{"compound": "Pd2Al", "space_group": "C2/m", "method": "HSE06 hybrid DFT", "computed band gap [eV]": 0.00}
{"compound": "Cs8AuIn8Ga3", "space_group": "R-3c", "method": "DD-r²SCANH with spin-orbit coupling", "computed band gap [eV]": 1.06}
{"compound": "chalcopyrite CuGaSe2", "system": "structure from r2SCAN relaxation", "method": "HISS", "computed band gap [eV]": 1.82, "experimental value": "band gap = 1.7 eV (chalcopyrite, direct)"}
{"compound": "C9H13NO3S2", "space_group": "Pmn21", "method": "HSE06 hybrid DFT", "computed band gap [eV]": 4.55}
{"compound": "Y3PdCu2", "space_group": "P4/mmm", "method": "r2SCAN meta-GGA", "computed band gap [eV]": 0.00}
{"compound": "Mg2GaSbN4", "space_group": "Pmn21", "method": "r2SCAN meta-GGA", "computed band gap [eV]": 1.86}
{"compound": "Rb2Na2TeS", "space_group": "P4mm", "method": "HSE06 hybrid DFT", "computed band gap [eV]": 2.85}
{"compound": "CuSb2S4", "space_group": "Fd-3m", "method": "HSE06 hybrid DFT", "computed band gap [eV]": 0.00}
{"compound": "Sc4AsTe2Se", "space_group": "P2/m", "method": "r2SCAN meta-GGA", "computed band gap [eV]": 0.00}
{"compound": "CaAgMnCl6", "space_group": "P-31c", "method": "HSE06 hybrid DFT", "computed band gap [eV]": 0.00}
{"compound": "LiTcO4", "space_group": "F-43m", "method": "HSE06 hybrid DFT", "computed band gap [eV]": 5.07}
{"compound": "CdIn3AsTe4", "space_group": "P1", "method": "DD-r²SCANH with spin-orbit coupling", "computed band gap [eV]": 1.28}
{"compound": "Hf3V2In", "space_group": "Cmmm", "method": "PBEsol+DMFT", "computed band gap [eV]": 0.00}
{"compound": "Ti2Ge3Si", "space_group": "Pmma", "method": "HSE06 hybrid DFT", "computed band gap [eV]": 0.00}
{"compound": "SrPa2PuO8", "space_group": "I-4m2", "method": "HSE06 hybrid DFT", "computed band gap [eV]": 2.77}
{"compound": "ScGa2AlN4", "space_group": "Amm2", "method": "rSCAN", "computed band gap [eV]": 2.89}
{"compound": "BaMnSiSe4", "space_group": "P21/m", "method": "HSE06 hybrid DFT", "computed band gap [eV]": 2.35}
{"compound": "As2S5", "space_group": "P-1", "method": "HSE06 hybrid DFT", "computed band gap [eV]": 2.42, "experimental value": "As2S5 (amorphous): optical gap = 2.2 eV (optical absorption edge)"}
{"compound": "In2GaAlP4", "space_group": "P3m1", "method": "HSE06 hybrid DFT", "computed band gap [eV]": 1.62, "experimental value": "Al0.25Ga0.25In0.5P (alloy, F-43m): band gap = 2.25 eV (disordered alloy, at direct-indirect crossover composition)"}
{"compound": "Ba2GeO3(TeO3)", "space_group": "P212121", "method": "HSE06 hybrid DFT", "computed band gap [eV]": 3.96}
{"compound": "BaICl", "space_group": "Pnma", "method": "HSE06 hybrid DFT", "computed band gap [eV]": 4.65}
{"compound": "AgFe2IO6", "space_group": "R3", "method": "HISS", "computed band gap [eV]": 4.12}
{"compound": "Li4PtO4", "space_group": "I4/m", "method": "GGA-PBEsol", "computed band gap [eV]": 0.00}
{"compound": "Ba10TiRu4O20", "space_group": "Fmm2", "method": "HSE06 hybrid DFT", "computed band gap [eV]": 0.00}